First-principles data

At the r2SCAN+U+rVV10 level, monoclinic MoP₅O₁₅ (space group P2₁/m) shows a nearest-neighbour P–O distance of 1.45 angstrom and a nearest-neighbour Mo–O distance of 1.97 angstrom.

According to DFT-r2SCAN, tetragonal DyIr₂Si₂ (dysprosium iridium silicide) (space group I4/mmm) has a nearest-neighbour Ir–Si distance of 2.39 angstrom and a nearest-neighbour Dy–Si distance of 3.11 angstrom.

According to r2SCAN+rVV10, triclinic C₁₁H₁₁Cl₄N₃OPd (space group P1̄) has a nearest-neighbour Pd–Cl distance of 2.31 angstrom.

At the DFT-r2SCAN level, tetragonal Li₂Mn₂As₂H (space group I4/mmm) shows a nearest-neighbour Mn–H distance of 1.95 angstrom, a nearest-neighbour Li–H distance of 2.35 angstrom and a nearest-neighbour Mn–As distance of 2.59 angstrom.

According to r2SCAN+rVV10, monoclinic C₁₄H₁₂S₆ (space group C2/c) has a nearest-neighbour C–H distance of 1.09 angstrom, a shortest C–C distance of 1.35 angstrom and a nearest-neighbour C–S distance of 1.73 angstrom.

According to DFT-r2SCAN, orthorhombic Sr-Ni-Zn compound Sr₄NiZn₃ (space group Pmm2) has a nearest-neighbour Ni–Zn distance of 2.44 angstrom, a shortest Zn–Zn distance of 2.60 angstrom, a nearest-neighbour Sr–Ni distance of 3.06 angstrom and a nearest-neighbour Sr–Zn distance of 3.16 angstrom.

At the r2SCAN+rVV10 level, monoclinic NH₄ZrF₅·H₂O (space group P2₁/c) shows a nearest-neighbour H–O distance of 0.98 angstrom, a nearest-neighbour N–H distance of 1.02 angstrom, a nearest-neighbour H–F distance of 1.60 angstrom and a nearest-neighbour Zr–F distance of 2.03 angstrom.

At the r2SCAN+rVV10 level, K2Y4Sn2S11 (space group P4/ncc) shows a nearest-neighbour Sn–S distance of 2.38 angstrom, a nearest-neighbour Y–S distance of 2.68 angstrom and a nearest-neighbour K–S distance of 3.34 angstrom.

According to DFT-r2SCAN, SrHfF6 (space group P21/c) has a nearest-neighbour Hf–F distance of 1.98 angstrom and a nearest-neighbour Sr–F distance of 2.39 angstrom.

According to DFT-r2SCAN, Cu2MgGaS4 (space group I-42m) has a nearest-neighbour Cu–S distance of 2.29 angstrom, a nearest-neighbour Ga–S distance of 2.29 angstrom and a nearest-neighbour Mg–S distance of 2.43 angstrom.

According to DFT-r2SCAN, tetragonal Sc-Mg-Pd compound Sc₄MgPd₅ (space group P4/mmm) has a nearest-neighbour Mg–Pd distance of 2.80 angstrom and a nearest-neighbour Sc–Pd distance of 2.81 angstrom.

At the DFT-r2SCAN level, tetragonal Th₂Rh₅Ge₂ (thorium rhodium germanide) (space group P4/mmm) shows a nearest-neighbour Rh–Ge distance of 2.39 angstrom, a shortest Rh–Rh distance of 2.97 angstrom and a nearest-neighbour Th–Rh distance of 2.97 angstrom.

At the r2SCAN+U level, trigonal BiFeSbO₆ (space group P3̄) shows a nearest-neighbour Fe–O distance of 1.95 angstrom, a nearest-neighbour Sb–O distance of 1.96 angstrom and a nearest-neighbour Bi–O distance of 2.16 angstrom.

At the DFT-r2SCAN level, RuRh4Pt4 (space group I4/mmm) shows a shortest Rh–Rh distance of 2.65 angstrom, a nearest-neighbour Ru–Pt distance of 2.69 angstrom and a nearest-neighbour Ru–Rh distance of 2.69 angstrom.

At the DFT-r2SCAN level, triclinic Rb₂B₂P₂O₉ (space group P1̄) shows a nearest-neighbour B–O distance of 1.39 angstrom, a nearest-neighbour P–O distance of 1.49 angstrom and a nearest-neighbour Rb–O distance of 2.85 angstrom.

At the r2SCAN+rVV10 level, monoclinic Cs₆H₃ClF₂ (space group C2/m) shows a nearest-neighbour Cs–F distance of 2.99 angstrom, a nearest-neighbour Cs–H distance of 2.99 angstrom and a nearest-neighbour Cs–Cl distance of 3.31 angstrom.